Simulation summary

| crystal | symmetry | case | functional | remark | result |
|---|---|---|---|---|---|
| tetragonal Rh-Pt compound RhPt | P4/mmm | - | rSCAN | - | formation energy 0.0 eV/atom |
| tetragonal Nb5Si3(100) on a cubic CaTe(100) substrate | - | - | r²SCAN+rVV10 with HSE06 band edges | this method failed a lab check: a barrier's change between two metals on one substrate | electron barrier 0.432 eV; hole barrier 1.59 eV |
| monoclinic Ba6AsTe2Cl3 | C2/m | - | r²SCAN+rVV10 | - | plasma frequency 2.90 eV; rms Fermi velocity 5.66 ×10⁵ m/s; resistivity times mean free path 34.0 ×10⁻¹⁶ Ω m²; lowest plasma frequency 2.80 eV; highest plasma frequency 2.95 eV; resistivity times mean free path along best axis 32.3 ×10⁻¹⁶ Ω m² |
| NaCl-type indium(III) arsenide | - | Bi(As), site fraction 1/16 | GGA-PBEsol | doubtful | density of states within about 0.4 eV of the Fermi level 0.536 states/eV per atom |
| RbZnAuSe2 | Cmme | - | r²SCAN+rVV10 | - | electron effective mass 0.37 m_e |
| Ca2CuGa7 | P4mm | - | r²SCAN | - | colour CIELAB (L*) 82; colour CIELAB (a*) 1; colour CIELAB (b*) -1; colour CIELAB (C*) 2 |
| monoclinic GeS2O6 | P21/c | N(O), 4e position (0.28, 0.17, 0.97), grown under conditions most conducive to this defect | r²SCAN with HSE06 band edges | - | formation energy with Fermi level in mid gap 2.98 eV |
| orthorhombic Gd2CuO4 (gadolinium copper oxide) | Cmce | - | r²SCAN | - | bulk over shear modulus 2.92; longitudinal sound speed 4.89 km/s; transverse sound speed 2.37 km/s; mean sound speed 2.66 km/s; Debye temperature 338 K; minimum lattice thermal conductivity 0.98 W/(m K) |